DFT results

MoNbTi2Si4 [Pmm2, orthorhombic] | DFT (r2SCAN) | unit cell volume (Z = 1) 121.0 Å³
SnO2 [C2/m] | hybrid DFT (HSE06) | unit cell volume (Z = 6) 251.1 Å³
NbScN2 [P-3m1, trigonal] | DFT (r2SCAN) | unit cell volume 175.7 Å³ | number of formula units Z 4
zinc orthosilicate [I-42d, tetragonal] | rigid-ion Morse (force field) | unit cell volume 317.2 Å³ | number of atoms in the cell 28
Bi2Au2Rb3Cs [Pm, monoclinic] | DFT (PBEsol) | unit cell volume 314.4 Å³ | number of formula units Z 1
ReK3H6 [Fm-3m, cubic] | DFT (r2SCAN) | unit cell volume 623.6 Å³ | number of atoms in the cell 40
Ta2Ti3N5 [P-6m2] | DFT (PBEsol) | unit cell volume (10 atoms) 100.0 Å³
Pd3CoSi8 [Cmmm, orthorhombic] | DFT (r2SCAN) | unit cell volume 358.0 Å³ | number of formula units Z 2
Rh3BiS6 [P-1, triclinic] | r2SCAN+rVV10 | unit cell volume (Z = 4) 731.6 Å³ | volume per atom 18.29 Å³
SnCaS2 [P4/mmm, tetragonal] | PET-MAD-S 1.6 (machine-learned potential) | unit cell volume (Z = 1) 96.37 Å³
Be3ZnSe4 [P-43m] | r2SCAN+D4 | unit cell volume (Z = 1) 147.0 Å³
GaBaPO [P3m1, trigonal] | DFT (r2SCAN) | unit cell volume 87.12 Å³ | number of atoms in the cell 4
NbNi2Al [Fm-3m] | DFT (LDA) | unit cell volume (16 atoms) 202.2 Å³ | volume per atom 12.64 Å³
RhHfGe [P-62m, hexagonal] | DFT (PBEsol) | unit cell volume (Z = 3) 144.0 Å³
Ca5Ag2Ga [I4/mcm] | DFT (r2SCAN) | unit cell volume 935.4 Å³ | number of atoms in the cell 32 | volume per atom 29.23 Å³
Zn3CuBa3 [C2/m, monoclinic] | r2SCAN+rVV10 | unit cell volume 833.6 Å³ | number of formula units Z 4 | volume per atom 29.77 Å³
RhBe2Zn [Fm-3m] | DFT (r2SCAN) | unit cell volume 170.1 Å³ | number of atoms in the cell 16 | volume per atom 10.63 Å³
KRb2AsF6 [Fm-3m, cubic] | DFT (r2SCAN) | unit cell volume (40 atoms) 747.3 Å³
Pt3Ir [Pm-3m, cubic] | PET-OMat-S (machine-learned potential) | unit cell volume (4 atoms) 61.42 Å³
Y5LaSb6 [C2/m, monoclinic] | DFT (PBEsol) | unit cell volume 706.6 Å³ | number of atoms in the cell 24 | volume per atom 29.44 Å³
SnSiO4 [C2221] | DFT (PBE) | unit cell volume 420.1 Å³ | number of formula units Z 4
AgInO5As [Pnma, orthorhombic] | r2SCAN+rVV10 | unit cell volume 432.3 Å³ | number of atoms in the cell 32 | volume per atom 13.51 Å³
AgK3Cs2O2Te [P-4m2, tetragonal] | MACE-MPA-0 (machine-learned potential) | unit cell volume (Z = 1) 315.8 Å³ | volume per atom 35.09 Å³
LuPt [Fm-3m] | DFT (r2SCAN) | unit cell volume 177.2 Å³ | number of formula units Z 4
Cd4HgSSe4 [Imm2, orthorhombic] | DFT (r2SCAN) | unit cell volume 565.2 Å³ | number of formula units Z 2 | volume per atom 28.26 Å³
Ti2Hf2CN3 [P3m1, trigonal] | hybrid DFT (HSE06) | unit cell volume (Z = 1) 85.59 Å³
SnRb2ClBr5 [I4mm, tetragonal] | PET-OMAD-S (machine-learned potential) | unit cell volume (18 atoms) 587.8 Å³ | volume per atom 32.66 Å³
Al4Pt4NiCoTi2 [Cm, monoclinic] | EAM (force field) | unit cell volume (24 atoms) 357.6 Å³ | volume per atom 14.90 Å³
Al2GaMn2Ge [P4mm, tetragonal] | MACE-MPA-0 (machine-learned potential) | unit cell volume 89.66 Å³ | number of atoms in the cell 6 | volume per atom 14.94 Å³
Ga3Y [Pm-3m, cubic] | LAK | unit cell volume 80.98 Å³ | number of atoms in the cell 4 | volume per atom 20.25 Å³
Sc6InN7 [R-3] | DFT (r2SCAN) | unit cell volume (hexagonal axes, 42 atoms) 485.3 Å³ | volume per atom 11.56 Å³
V2Sr7H2O9 [Immm, orthorhombic] | DFT (r2SCAN) | unit cell volume (40 atoms) 572.4 Å³ | volume per atom 14.31 Å³